Calculated properties

Within r2SCAN, orthorhombic Sc2YSi4 [Immm, no. 71] is found to have a distance to the convex hull of 1 meV per atom, a cohesive energy of the solid of 5.18 eV/atom, a density of states at the Fermi energy of 0.28 per eV per atom, a γ_bare of 4.62 mJ/(mol K²) and a theoretical density of 3.75 g/cm^3.
Within r2SCAN, hexagonal AlBaSi [P63/mmc, no. 194] is found to have a distance to the convex hull of 0.0 meV per atom, a cohesive energy of the solid of 3.90 eV/atom, a density of states at the Fermi energy of 0.46 per eV per atom, a γ_bare of 3.27 mJ/(mol K²) and a theoretical density of 3.82 g/cm^3.
Within r2SCAN, CoRuIr [Imm2] is found to have a distance to the convex hull of 114 meV per atom, a cohesive energy of the solid of 5.97 eV/atom, a density of states at the Fermi energy of 1.02 per eV per atom, a γ_bare of 7.20 mJ/(mol K²), a theoretical density of 15.15 g/cm^3 and a DFT+SOC formation energy of 0.072 eV/atom.
Within r2SCAN, triclinic Ga4PtY [P-1, no. 2] is found to have a distance to the convex hull of 95 meV per atom, a cohesive energy of the solid of 4.15 eV/atom, a density of states at the Fermi energy of 0.26 per eV per atom, a γ_bare of 3.66 mJ/(mol K²), a theoretical density of 8.53 g/cm^3 and a DFT+SOC formation energy of -0.618 eV/atom.
cubic RhCoMnGe [F-43m, no. 216] was studied in r2SCAN, where its distance to the convex hull equals 11 meV per atom, its cohesive energy of the solid equals 4.74 eV/atom, its density of states at the Fermi energy equals 0.27 per eV per atom, its γ_bare equals 2.52 mJ/(mol K²) and its theoretical density equals 9.39 g/cm^3.
Within r2SCAN, orthorhombic In2CuIr [Amm2, no. 38] is found to have a distance to the convex hull of 121 meV per atom, a cohesive energy of the solid of 4.04 eV/atom, a density of states at the Fermi energy of 0.44 per eV per atom, a γ_bare of 4.12 mJ/(mol K²), a theoretical density of 11.64 g/cm^3 and a DFT+SOC formation energy of -0.080 eV/atom.
hexagonal AlPtMn [P63/mmc, no. 194] was studied in r2SCAN, where its distance to the convex hull equals 0.0 meV per atom, its cohesive energy of the solid equals 5.00 eV/atom, its density of states at the Fermi energy equals 0.31 per eV per atom, its γ_bare equals 2.22 mJ/(mol K²), its theoretical density equals 10.29 g/cm^3 and its DFT+SOC formation energy equals -0.812 eV/atom.
monoclinic Al3CuCa3 [C2/m, no. 12] was studied in r2SCAN, where its distance to the convex hull equals 52 meV per atom, its cohesive energy of the solid equals 3.23 eV/atom, its density of states at the Fermi energy equals 0.64 per eV per atom, its γ_bare equals 10.57 mJ/(mol K²) and its theoretical density equals 2.55 g/cm^3.
Within r2SCAN, NiGa [C2/m] is found to have a distance to the convex hull of 10 meV per atom, a cohesive energy of the solid of 4.14 eV/atom, a density of states at the Fermi energy of 0.42 per eV per atom, a γ_bare of 1.98 mJ/(mol K²) and a theoretical density of 8.35 g/cm^3.
Within r2SCAN+rVV10, trigonal NiBiSe [P3m1, no. 156] is found to have a distance to the convex hull of 37 meV per atom, a cohesive energy of the solid of 3.63 eV/atom, a density of states at the Fermi energy of 0.42 per eV per atom, a γ_bare of 2.97 mJ/(mol K²), a theoretical density of 9.25 g/cm^3 and a DFT+SOC formation energy of -0.223 eV/atom.
orthorhombic Pd2SrGe [Pmmn, no. 59] was studied in r2SCAN, where its distance to the convex hull equals 18 meV per atom, its cohesive energy of the solid equals 4.18 eV/atom, its density of states at the Fermi energy equals 0.41 per eV per atom, its γ_bare equals 3.88 mJ/(mol K²) and its theoretical density equals 7.09 g/cm^3.
Within r2SCAN, hexagonal InLa2 [P-6m2, no. 187] is found to have a distance to the convex hull of 7 meV per atom, a cohesive energy of the solid of 3.91 eV/atom, a density of states at the Fermi energy of 0.75 per eV per atom, a γ_bare of 5.31 mJ/(mol K²) and a theoretical density of 6.53 g/cm^3.